Calculated properties

crystal	space group	method	electronic DOS in a window of about ±0.2 eV centered on the Fermi energy [states/eV per atom]
Ba2PdO2F2	I4/mmm	AM05+U	0.548
Pt3C	P6322	r²SCAN	0.526